First-principles data

When NiGaSb (No. 166) is calculated with r²SCAN, the ρ$_{calc}$ is 7.75 g cm⁻³, the formation energy with respect to competing phases is 117 meV atom⁻¹, the atomisation energy per atom is 3.54 eV/atom and the D(E$_{F}$) is 0.39 per eV per atom.